Simulation summary

monoclinic Rb2GeS3 (#12), Cl_{S}, Wyckoff position 4i (0.39, 0, 0.59) | r2SCAN+rVV10 with HSE06 band edges | zero-phonon line (ZPL) for hole capture at q = 0 2.08 eV | reorganization energy for hole capture by the q = 0 defect 1.27 eV | average phonon energy for hole capture in charge state 0 27 meV | lower-bound estimate of the Huang–Rhys parameter S for hole trapping in charge state 0 46.7 | classical energy barrier for hole capture by multiphonon emission at charge 0 0.13 eV | peak photon energy emitted if hole capture by the 0 charge state is radiative 0.81 eV
scheelite SrWO4, Vac_{O}⁰, O-rich limit | r2SCAN meta-GGA | unrelaxed E_form 5.92 eV | total magnetic moment change ΔM 0.0 Bohr magnetons